- anti-CdI2-type Ti2O in No. 164: TM unit cell volume 36.60 Å³, number of atoms in the cell 3